| Crystal | Symmetry | Method | Distance between the nearest hydrogen and oxygen atoms [angstrom] | Distance between the nearest phosphorus and oxygen atoms [angstrom] | Distance between the nearest silver and oxygen atoms [angstrom] | Distance between the nearest cesium and oxygen atoms [angstrom] |
|---|---|---|---|---|---|---|
| Cs3Ag2HP4O14 | P-1 | DFT-r2SCAN | 1.20 | 1.49 | 2.13 | 3.00 |